{"formula": "Sr2CuFeO3S", "sg": "P4/nmm", "xc": "r²SCAN", "formation energy per atom [eV atom⁻¹]": -2.1}
{"formula": "Zn₂HgSSe₂", "sg": "I4̄m2", "xc": "PBEsol", "wavenumber of the lowest-lying optical phonon at the Brillouin zone centre (negative if imaginary) [1/cm]": 29.38, "average lattice thermal conductivity at 300 K [W/m·K]": 1.800, "phonon thermal conductivity perpendicular to the c-axis at 300 K [W/m·K]": 2.252, "direction-averaged lattice contribution to the thermal conductivity at 300 K with every element isotopically pure [W/m·K]": 1.826}
{"formula": "MgBrI", "sg": "P3m1", "case": "under uniaxial strain of +0.8% in the [112̄0] direction", "xc": "PBE+D3(BJ)", "mean atomic volume [Å³ per atom]": 30}
{"formula": "Li₂SrCu₂As₂", "sg": "R3̄m", "xc": "PBEsol", "magnetic moment [μ_B/atom]": 0.0}